1. Sn2SiGeO8 (I-4m2): r2SCAN+D3(BJ)-ATM V/N 11 Å3/atom
2. Ga16Co3Dy4 (No. 123): DFT-r2SCAN V/N 17 Å3/atom
3. Pa2MnS5 (No. 55): DFT-r2SCAN V/N 20 Å3/atom
4. Al4In2P3As3 (No. 156): PET-OMAD-S (machine-learned potential) V/N 23 Å3/atom